Simulation summary

With r2SCAN, we obtain for TiHfIn in P4/nmm, #129 a volume of 21.3 A^3/atom.
Calculations on Zr4In3 in P6/mmm with r2SCAN yield a volume of 22.2 A^3/atom.
Calculations on GaAl4As5 in I-4 with PBEsol yield a volume of 22.8 A^3/atom.
With r2SCAN+rVV10, we obtain for C₂₄H₃₂N₂O₄ in P1̄, #2 a volume of 8.2 A^3/atom.